Calculated properties

r2SCAN+U+rVV10 predicts that VAsO4F (Pmmn) has a ΔEf of -1.9 eV per atom.

DFT-r2SCAN predicts that La4CoCu2 (C2/m) has a (ρλ)_max (worst transport axis) of 22.2 ×10⁻¹⁶ Ω m² and a transport spin polarisation of 1 %.

DFT-r2SCAN gives cubic intermetallic ScIrCuSn (F-43m) a real permittivity ε′ at 633 nm of 2.8 and an imaginary permittivity ε″ at 633 nm of 14.

DFT-r2SCAN predicts that monoclinic strontium aluminum ruthenium oxide (Sr6AlRu2O12) (C2/m) has an average frequency weighted by the Sr partial VDOS of 139 cm-1, an average frequency weighted by the Al partial VDOS of 377 cm-1, an average frequency weighted by the Ru partial VDOS of 264 cm-1 and an average frequency weighted by the O partial VDOS of 380 cm-1.